Computed values

orthorhombic ordered La2Ge0.5Si0.5 (No. 59) / DFT-r2SCAN / energy above hull: 96 meV/atom / cohesive energy: 4.64 eV/atom / states at Fermi level: 0.74 per eV per atom / unenhanced Sommerfeld coefficient: 5.25 mJ/(mol K²) / density: 6.39 g/cm³
cubic Y3InO6 (No. 206) / r²SCAN, harmonic, at constant volume / harmonic heat capacity at 298 K by r2SCAN: 202 J/(mol K)
NbFeSi2 (Pbam) / DFT-r2SCAN / energy above hull: 31 meV/atom / cohesive energy: 5.59 eV/atom / states at Fermi level: 0.50 per eV per atom / unenhanced Sommerfeld coefficient: 4.72 mJ/(mol K²) / density: 6.49 g/cm³
Ca6Pd2Sn (Immm) / DFT-r2SCAN / energy above hull: 44 meV/atom / cohesive energy: 3.24 eV/atom / states at Fermi level: 0.42 per eV per atom / unenhanced Sommerfeld coefficient: 8.82 mJ/(mol K²) / density: 3.65 g/cm³ / formation energy with spin-orbit coupling: -0.571 eV/atom